formula & symmetry & case & functional & Sommerfeld coefficient [mJ/(mol K²)] \\
\hline
trigonal Ti$_5$MoAl$_2$C$_4$ & P$\bar{3}$m1, no. 164 & - & PBEsol+DMFT & 10.04 \\
tetragonal Ag$_2$CoAl$_3$ & P4/mmm, no. 123 & - & PBEsol+DMFT & 11.016 \\
Nb3WO8 & Pm-3m & - & PBEsol+DMFT & 107.64 \\
orthorhombic Ca$_2$CuO$_3$(100) slab & Immm, no. 71 & film 4.8 angstroms in thickness & PBEsol+DMFT & 1.836 \\
orthorhombic NiSi$_2$P$_3$ & Imm2, no. 44 & +3% uniaxial strain parallel to [100] & PBEsol+DMFT & 5.028 \\
HfMoGa & Imma & - & PBEsol+DMFT & 5.208 \\
tetragonal MgZr$_4$Co$_5$ & P4/mmm, no. 123 & - & PBEsol+DMFT & 40.71 \\
orthorhombic TiZr$_2$C$_2$ & Immm, no. 71 & biaxially strained by +1% in the (001) plane & PBEsol+DMFT & 6.895 \\
Rh2Ga2Sn & P-3m1 & - & PBEsol+DMFT & 6.750 \\
cubic Rb$_2$PdAgF$_6$ & Fm$\bar{3}$m, no. 225 & - & PBEsol+DMFT & 32.18 \\
tetragonal SrCaCo$_4$N$_4$ & I422, no. 97 & - & PBEsol+DMFT & 5.54 \\
L12 TiAl$_3$ & - & - & PBEsol+DMFT & 5.764 \\
tetragonal Zr$_2$MoGe$_2$ & P4/mbm, no. 127 & - & PBEsol+DMFT & 3.655 \\
orthorhombic Ti$_2$PtAl$_3$ & Cmmm, no. 65 & sheared by +3% between the [100] and [010] axes & PBEsol+DMFT & 12.864 \\
cubic PdNiIn$_2$ & Fm$\bar{3}$m, no. 225 & - & PBEsol+DMFT & 4.268 \\
trigonal NbHf$_5$C$_6$ & P$\bar{3}$m1, no. 164 & - & PBEsol+DMFT & 7.24 \\